Computed values

trigonal VBi4Te7 (space group P-3m1) | r2SCAN+rVV10 | isochoric heat capacity (50 K) 176 J/(mol K) | isochoric heat capacity (100 K) 256 J/(mol K) | isochoric heat capacity (200 K) 287 J/(mol K) | isochoric heat capacity (298 K) 294 J/(mol K) | isochoric heat capacity (600 K) 298 J/(mol K) | isochoric heat capacity (1000 K) 299 J/(mol K)
NdSc7Hf8N16 (space group R-3m), element: Nd | r2SCAN, harmonic | ratio of the lowest phonon gap's upper edge to its lower (1 if there is no gap) by r2SCAN 1.22 | zero-point energy by r2SCAN 64.0 meV per atom | vibrational entropy at 298 K by r2SCAN 605 J/(mol K) | mean frequency of Nd's vibrations by r2SCAN 181 cm⁻¹ | mean force constant of Nd by r2SCAN 318 N/m | root-mean-square displacement of Nd along one axis at 0 K by r2SCAN 0.0268 Å
rhombohedral TiInS2 (space group R-3m) | r²SCAN | energy above hull 19 meV/atom | cohesive energy 4.43 eV/atom | states at Fermi level 0.53 per eV per atom | unenhanced Sommerfeld coefficient 5.00 mJ/(mol K²) | density 4.41 g/cm³
tetragonal ZnWTi2 (space group P4/mmm) | r²SCAN | energy above hull 78 meV/atom | cohesive energy 4.78 eV/atom | states at Fermi level 0.97 per eV per atom | unenhanced Sommerfeld coefficient 9.16 mJ/(mol K²) | density 9.25 g/cm³ | formation energy with spin-orbit coupling -0.074 eV/atom
triclinic ZrAg2CsCl8 (space group P-1) | r2SCAN+rVV10 | energy above hull 85 meV/atom | cohesive energy 3.50 eV/atom | states at Fermi level 0.26 per eV per atom | unenhanced Sommerfeld coefficient 7.2 mJ/(mol K²) | density 3.70 g/cm³
cryolite-type GaNa3F6 | r²SCAN | isochoric heat capacity (50 K) 42 J/(mol K) | isochoric heat capacity (100 K) 109 J/(mol K) | isochoric heat capacity (200 K) 185 J/(mol K) | isochoric heat capacity (298 K) 215 J/(mol K) | isochoric heat capacity (600 K) 240 J/(mol K) | isochoric heat capacity (1000 K) 246 J/(mol K)
tetragonal InTi (space group P4/mmm) | PET-OMAD-S (machine-learned potential) | lowest optical phonon at the zone centre (negative if imaginary) 168.4 cm⁻¹ | mean linear thermal expansion coefficient at 300 K 8.394 10⁻⁶/K | mean Grüneisen parameter at 300 K 1.153 | heat capacity at constant pressure at 300 K 47.76 J/(mol K) | entropy at 298.15 K 67.52 J/(mol K)
orthorhombic VScO4 (space group Cmcm) | GGA-PBEsol | lowest optical phonon at the zone centre (negative if imaginary) 131.3 cm⁻¹ | mean linear thermal expansion coefficient at 300 K 5.036 10⁻⁶/K | mean Grüneisen parameter at 300 K 0.522 | heat capacity at constant pressure at 300 K 110.16 J/(mol K) | entropy at 298.15 K 107.94 J/(mol K) | mean electronic relative permittivity 4.508; vs observed: VScO4 (zircon, I41/amd): linear thermal expansion coefficient = 12.95 10⁻⁶/K (along c, 293 to 1473 K, high-temperature XRD)
orthorhombic GeO (space group P2_12_12_1) | r²SCAN | vibrational entropy (50 K) 5.4 J/(mol K) | vibrational entropy (100 K) 15.6 J/(mol K) | vibrational entropy (200 K) 34.8 J/(mol K) | vibrational entropy (298 K) 50.0 J/(mol K) | vibrational entropy (600 K) 81.2 J/(mol K) | vibrational entropy (1000 K) 105.8 J/(mol K); vs observed: GeO (phase not stated): standard entropy = 50 J/(mol K) (298 K)
orthorhombic ZrHf3CN3 (space group Pmmm) | PET-OMAD-S (machine-learned potential) | lowest optical phonon at the zone centre (negative if imaginary) 119.8 cm⁻¹ | mean linear thermal expansion coefficient at 300 K 6.364 10⁻⁶/K | mean Grüneisen parameter at 300 K 1.724 | heat capacity at constant pressure at 300 K 156.64 J/(mol K) | entropy at 298.15 K 166.16 J/(mol K)
monoclinic Y5Ge2O12 (space group C2/m) | r2SCAN, harmonic | vibrational entropy at 298 K by r2SCAN 359 J/(mol K) | highest phonon at Γ without the LO shift by r2SCAN 681 cm⁻¹ | most imaginary phonon (negative, or 0 if there is none) by r2SCAN 0 cm⁻¹ | lowest optical phonon at Γ (negative if imaginary) by r2SCAN 113 cm⁻¹ | mean phonon frequency by r2SCAN 340 cm⁻¹ | zero-point energy by r2SCAN 63.3 meV per atom
ScCoSn3 (space group Cmmm) | r²SCAN | energy above hull 142 meV/atom | cohesive energy 3.85 eV/atom | states at Fermi level 0.49 per eV per atom | unenhanced Sommerfeld coefficient 5.85 mJ/(mol K²) | density 6.90 g/cm³ | formation energy with spin-orbit coupling -0.145 eV/atom
tetragonal TiLiO2 (space group I4_1/amd) | r2SCAN, harmonic | ratio of the lowest phonon gap's upper edge to its lower (1 if there is no gap) by r2SCAN 1.07 | zero-point energy by r2SCAN 72.0 meV per atom | vibrational entropy at 298 K by r2SCAN 58.4 J/(mol K) | harmonic heat capacity per volume at 298 K by r2SCAN 3.58 MJ/(m³·K)
double perovskite TiCoLa2O6 | r2SCAN+U | vibrational entropy (50 K) 15 J/(mol K) | vibrational entropy (100 K) 56 J/(mol K) | vibrational entropy (200 K) 145 J/(mol K) | vibrational entropy (298 K) 219 J/(mol K) | vibrational entropy (600 K) 374 J/(mol K) | vibrational entropy (1000 K) 497 J/(mol K)
monoclinic Sc4Y2Si6O21 (space group C2/m) | r2SCAN, quasi-harmonic to first order, at constant pressure, with the electrons' part, if any | heat capacity at constant pressure at 300 K by r2SCAN 554 J/(mol K)
tetragonal AgTeSe2 (space group I4mm) | r²SCAN | energy above hull 69 meV/atom | cohesive energy 2.55 eV/atom | states at Fermi level 0.30 per eV per atom | unenhanced Sommerfeld coefficient 2.84 mJ/(mol K²) | density 6.73 g/cm³ | formation energy with spin-orbit coupling 0.004 eV/atom
monoclinic Pt7NiSi8 (space group Pm) | r2SCAN, harmonic, at constant volume | harmonic heat capacity at 298 K by r2SCAN 358 J/(mol K)
hexagonal CoCu2Se3 (space group P6_3/mmc) | PET-MAD, harmonic, on a structure that the potential relaxed and DFT didn't | ratio of the lowest phonon gap's upper edge to its lower (1 if there is no gap) by a learned potential 1 | zero-point energy by a learned potential 31.6 meV per atom | vibrational entropy at 298 K by a learned potential 202.8 J/(mol K)
TiAl (space group P-6m2) | r²SCAN | entropy at 298.15 K 53.42 J/(mol K); vs observed: TiAl (δ): standard entropy = 52.3 J/(mol K) (298 K)
cubic AuMgSb (space group F-43m) | r²SCAN | energy above hull 0.0 meV/atom | cohesive energy 3.04 eV/atom | states at Fermi level 0.13 per eV per atom | unenhanced Sommerfeld coefficient 0.93 mJ/(mol K²) | density 8.38 g/cm³ | formation energy with spin-orbit coupling -0.501 eV/atom
Ca2ZnGa3 (space group Fmmm) | r²SCAN | energy above hull 19 meV/atom | cohesive energy 2.89 eV/atom | states at Fermi level 0.33 per eV per atom | unenhanced Sommerfeld coefficient 4.68 mJ/(mol K²) | density 4.58 g/cm³
orthorhombic ZnPd2Ti (space group Pmmn) | r²SCAN | energy above hull 9 meV/atom | cohesive energy 4.21 eV/atom | states at Fermi level 0.55 per eV per atom | unenhanced Sommerfeld coefficient 5.16 mJ/(mol K²) | density 9.28 g/cm³
Sr2V2O7 (space group C2/m) | r²SCAN | vibrational entropy (50 K) 26 J/(mol K) | vibrational entropy (100 K) 80 J/(mol K) | vibrational entropy (200 K) 177 J/(mol K) | vibrational entropy (298 K) 254 J/(mol K) | vibrational entropy (600 K) 416 J/(mol K) | vibrational entropy (1000 K) 548 J/(mol K)
orthorhombic Zn2MgCa2 (space group Cmmm) | r²SCAN | energy above hull 22 meV/atom | cohesive energy 1.98 eV/atom | states at Fermi level 0.60 per eV per atom | unenhanced Sommerfeld coefficient 7.10 mJ/(mol K²) | density 3.07 g/cm³